Simulation summary

FeCo₆Al₅ (#65) | DFT (r2SCAN) | Fe–Co nearest-neighbor distance 2.44 Å | Co–Al nearest-neighbor distance 2.45 Å
C₄H₃OsO₄P (#9), cell parameters taken from C₄H₃FeO₄P | DFT-PBEsol (remark: doubtful) | direction-averaged hole mass mh (harmonic mean) 4.805 m_e
CuCr2Se4 (Fd-3m) | DFT (r2SCAN) | unscreened Drude plasma frequency ħω_p 2.05 eV | first (lowest) plasmon energy 1.12 eV | transparency bandwidth above the plasmon resonance 0.00 eV | fraction of incident sunlight absorbed by an opaque specimen 64 % | visible light transmittance of a 10 nm film 43 % | average interband contribution to Im(ε) in the 800–2500 nm range 13
C₁₄H₁₄N₄O₆ (#2) | r²SCAN with spin–orbit coupling | r2SCAN band gap with spin-orbit coupling 2.07 eV